Simulation summary

1. Mn8N (I4/mmm), (101) surface, ending in half a plane of N over 3 Mn: r²SCAN surface energy σ 1.4 J m⁻²
2. alpha-Sr2V2O7, p-type transport: HSE06 + spin-orbit coupling (remark: The holes are so heavy that they may hop rather than move in bands, which the calculation assumes) (PF/τ)_max (300 K) 2.1 ×10¹⁰ W/(m K² s)